DFT results

## α-HoSF
PBEsol results
total magnetic moment per atom: 1.33 μ_B/atom

## Ni3MnFe (Cmcm)
TM results
total magnetic moment per atom: 1.71 μ_B/atom

## WVNb2 (P4/mmm)
r²SCAN results
total magnetic moment per atom: 0.00 μ_B/atom

## BeGeAs2 (Pca21)
HSE06 results
total magnetic moment per atom: 0.00 μ_B/atom

## GaAlSe3 (R3m)
r2SCAN+rVV10 results
total magnetic moment per atom: 0.00 μ_B/atom

## VAgOF4 (P21/c)
r²SCAN results
total magnetic moment per atom: 0.00 μ_B/atom

## BaNpO2(PO4)·H2O (P21/c)
r2SCAN+U results
total magnetic moment per atom: 0.08 μ_B/atom

## RhCo3Ni2Ga6 (I4/mmm)
HSE06 results
total magnetic moment per atom: 0.37 μ_B/atom

## NaCu2HgF8 (I422)
r²SCAN results
total magnetic moment per atom: 0.08 μ_B/atom

## InRbBr2 (Pnma)
r2SCAN+rVV10 results
total magnetic moment per atom: 0.00 μ_B/atom

## Al3InZnAs4Se (P1)
HSE06 results
total magnetic moment per atom: 0.00 μ_B/atom

## ScZrNi (Cm)
r²SCAN results
total magnetic moment per atom: 0.15 μ_B/atom

## Co2ZrCa (P4/mmm)
HSE06 results
total magnetic moment per atom: 0.51 μ_B/atom

## Pt6Ca2Si3 (P-62m)
r²SCAN results
total magnetic moment per atom: 0.00 μ_B/atom

## wurtzite MgTe (P63mc)
r2SCAN+rVV10 results
total magnetic moment per atom: 0.00 μ_B/atom

## CuTeCl6 (C2)
r2SCAN+rVV10 results
total magnetic moment per atom: 0.00 μ_B/atom